Computed values

When cadmium magnesium sulfide (CdMg4S5) in R3m, #160 is calculated with PET-OMAD-S (machine-learned potential), the volume of the conventional unit cell (hexagonal axes) is 689.3 Å³ and the number of atoms in the cell is 30. When half-Heusler ScNiSb in F-43m is calculated with GGA-PBEsol, the unit cell volume is 219.9 Å³, the number of formula units Z is 4 and the volume per atom is 18.32 Å³. We ran PET-OMAD-S (machine-learned potential) on intermetallic Au2Cu4Sn3 in C2/m, #12 and found that its cell volume is 313.2 Å³, its number of atoms in the cell is 18 and its volume per atom is 17.40 Å³. When PbY2Te4 in P2/m is calculated with HSE, the unit-cell volume (7 atoms) is 251.2 Å³ and the volume per atom is 35.89 Å³. When thallium magnesium trichloride in Pnma, #62 is calculated with r2SCAN+rVV10, the volume of the conventional unit cell is 484.8 Å³, the number of atoms in the cell is 20 and the volume per atom is 24.24 Å³. When intermetallic SrAgBi in P-6m2, #187 is calculated with WC, the conventional cell volume is 90.39 Å³ and the number of atoms in the cell is 3. When indium carbide (In4C3) in R-3m, #166 is calculated with AM05, the volume of the unit cell (hexagonal axes) is 357.5 Å³ and the number of formula units Z is 3. We ran GGA-PBEsol on HfTiCu in P4/nmm and found that its cell volume (6 atoms) is 98.51 Å³. When Ta2MnFeIr2Al2 in P-4m2, #115 is calculated with MACE-MPA-0 (machine-learned potential), the volume of the conventional unit cell is 113.2 Å³ and the number of atoms in the cell is 8. We ran r²SCAN on strontium metagermanate in P63/mmc, #194 and found that its conventional cell volume (Z = 4) is 234.6 Å³. When Ba13GeO14 in P21/m, #11 is calculated with r²SCAN, the cell volume V is 1187 Å³ and the number of formula units Z is 2. We ran r²SCAN on copper tantalum oxide (CuTaO3) in C2/m, #12 and found that its unit cell volume is 548.4 Å³, its number of formula units Z is 8 and its volume per atom is 13.71 Å³. When Ag2GeTe3 in Cmc21, #36 is calculated with r2SCAN+D3(BJ)-ATM, the volume of the unit cell (24 atoms) is 741.8 Å³ and the volume per atom is 30.91 Å³. We ran CAM-B3LYP+SOC on Sn5SSe2Te2 in I4mm, #107 and found that its cell volume is 629.4 Å³ and its number of formula units Z is 2. When Sc2InAlN4 in P4mm is calculated with HSE, the cell volume is 87.79 Å³ and the number of formula units Z is 1. When MnBeSeTe in P3m1, #156 is calculated with r²SCAN, the unit cell volume (Z = 3) is 289.6 Å³ and the volume per atom is 24.13 Å³. We ran r²SCAN on Li2BeF4 in R-3 and found that its cell volume V (hexagonal axes) is 1348 Å³, its number of formula units Z is 18 and its volume per atom is 10.70 Å³. When intermetallic V2PtAuNi8 in P-4m2, #115 is calculated with GGA-PBEsol, the volume of the unit cell (12 atoms) is 139.5 Å³ and the volume per atom is 11.62 Å³. We ran SevenNet-0 (machine-learned potential) on NiPtAsI in P3m1 and found that its volume of the unit cell (Z = 1) is 79.29 Å³. We ran PET-MAD-S 1.6 (machine-learned potential) on Zn4SnGeSi2N8 in P1 and found that its volume of the unit cell is 180.9 Å³, its number of formula units Z is 1 and its volume per atom is 11.30 Å³. When hafnium zirconium nitride (HfZr2N4) in I-42d, #122 is calculated with r²SCAN, the unit-cell volume (28 atoms) is 308.0 Å³. When K2Cu2TiS4 in P42/mcm is calculated with r²SCAN, the cell volume V is 393.7 Å³ and the number of formula units Z is 2. When chalcopyrite magnesium silicon nitride in I-42d, #122 is calculated with SevenNet-l3i5 (machine-learned potential), the cell volume is 172.9 Å³, the number of atoms in the cell is 16 and the volume per atom is 10.80 Å³. We ran r²SCAN on intermetallic FeCo2 in P-3m1, #164 and found that its conventional cell volume (3 atoms) is 33.69 Å³. When Na2MnTe3 in C2/m is calculated with r2SCAN+rVV10, the unit cell volume is 665.3 Å³, the number of atoms in the cell is 24 and the volume per atom is 27.72 Å³. When lanthanum aluminum arsenide (LaAl2As2) in P-3m1, #164 is calculated with PET-OMat-S (machine-learned potential), the cell volume V (5 atoms) is 114.4 Å³. When indium aluminum antimonide (InAlSb2) in P3m1, #156 is calculated with GGA-PBEsol, the unit cell volume is 127.4 Å³ and the number of formula units Z is 1. When strontium aluminum indium sulfide (Sr2Al3InS8) in Pm, #6 is calculated with GGA-PBE, the conventional cell volume is 347.0 Å³ and the number of formula units Z is 1. We ran r²SCAN on NaZr3Nb6N6S6 in P-31m, #162 and found that its cell volume (22 atoms) is 343.4 Å³. When intermetallic Au4Zn in I4/mmm, #139 is calculated with GGA-PBEsol, the unit cell volume (10 atoms) is 163.1 Å³ and the volume per atom is 16.31 Å³. We ran AM05 on cadmium scandium sulfide (CdSc2S4) in Fd-3m, #227 and found that its unit cell volume is 1222 Å³ and its number of formula units Z is 8. When intermetallic MgTiAgIn in P4mm, #99 is calculated with LAK, the volume of the unit cell is 79.67 Å³ and the number of formula units Z is 1.